First-principles data

AlVO4 (space group I-4) was studied in r2SCAN+U, where its magnetic moment equals 0.00 μB per formula unit.
K2MgHfS4 (space group P2/m) was studied in r2SCAN+rVV10, where its total spin moment equals 0.00 μB/formula unit.
Ag15CuP16N32 (space group I-4) was studied in r2SCANh, where its magnetic moment equals 0.00 μB/formula unit.
Within HSE06, Ag2HgO2 (space group P4_32_12) is found to have a magnetic moment of 0.00 μB per formula unit.
Within r2SCAN+rVV10, LaBiGeO6 (space group P312) is found to have a net magnetic moment of 0.00 μB per formula unit.
Within HSE06, InSiS3 (space group P-31m) is found to have a total spin moment per formula unit of 0.00 μB.
ZnMn4O5 (space group P3m1) was studied in r2SCAN+U, where its magnetic moment equals 0.00 μB per formula unit.
Within r²SCAN, La3CdO (space group Pm-3m) is found to have a magnetic moment per formula unit of 0.00 μB.
BiFe2AlO6 (space group P4/mmm) was studied in WC (remark: another spin order may be lower), where its magnetic moment equals 5.83 μB per formula unit.
C6H15Cl3CuN2O (space group Pna21) was studied in LDA (remark: doubtful: the run may have ended in a false, metastable or unconverged electronic or spin state), where its magnetic moment equals 0.00 μB per formula unit.
MnCo (space group Pm-3m) was studied in optB86b-vdW, where its total spin moment equals 4.01 μB per formula unit.
Within r²SCAN, MnS (space group Ibam) is found to have a net magnetic moment of 0.00 μB/formula unit.
HfZrVTe6 (space group R3) was studied in HSE06+D3(BJ) (remark: another spin order may be lower), where its net magnetic moment per formula unit equals 1.53 μB.
Within HSE06, CsZr2(AsO4)3 (space group R-3c) is found to have a magnetic moment of 0.00 μB/formula unit.
Within r²SCAN, NaAgSiF6 (space group P2_1/c) is found to have a magnetic moment of 0.00 μB/formula unit.
SnNb2O6 (space group R3) was studied in r²SCAN, where its total spin moment per formula unit equals 0.00 μB.
Y2Pt (space group C2/m) was studied in r²SCAN, where its net moment equals 0.00 μB per formula unit.
Within HSE06, M'-YTaO4 (space group P2/c) is found to have a magnetic moment of 0.00 μB per formula unit.
Within r²SCAN, Ba2GaGeN (space group P2_1/m) is found to have a net moment of 0.00 μB per formula unit.
TaW4 (space group R-3m) was studied in r²SCAN, where its total magnetic moment equals 0.00 μB per formula unit.
Within r²SCAN, La4InSi3 (space group Pmm2) is found to have a net magnetic moment of 0.00 μB/formula unit.
NaBiS2 (space group C2/c) was studied in r²SCAN, where its total magnetic moment per formula unit equals 0.00 μB.
Within r2SCAN+U, Cs4Cu5ZnHf2F24 (space group C2/m) (remark: the magnetic order is undecided) is found to have a magnetic moment of 1.00 μB per formula unit.
Y5Pt2Ag (space group I4/mcm) was studied in r²SCAN, where its total magnetic moment per formula unit equals 0.68 μB.
K2PdS2 (space group Immm) was studied in HSE06, where its magnetic moment equals 0.00 μB per formula unit.
BaHgFeAs2 (space group F222) was studied in r²SCAN, where its magnetic moment equals 0.00 μB per formula unit.
Within HSE06, La7YTi8Sb8O48 (space group P312) is found to have a total magnetic moment of 0.00 μB/formula unit.
Within HSE06, TiMnS4 (space group P21/c) (remark: another spin order may be lower) is found to have a net moment per formula unit of 3.22 μB.
Within PBEsol, Ba2SrMoO6 (space group P2_1/c) is found to have a net magnetic moment per formula unit of 0.00 μB.
Within r2SCAN+rVV10, HgCdO2 (space group Pmma) is found to have a total spin moment of 0.00 μB/formula unit.
Within r2SCAN+rVV10, BaGa4Te7 (space group Pmn2_1) is found to have a total magnetic moment of 0.00 μB per formula unit.
Within r²SCAN, Na2PtH3 (space group Immm) is found to have a total spin moment of 0.00 μB/formula unit.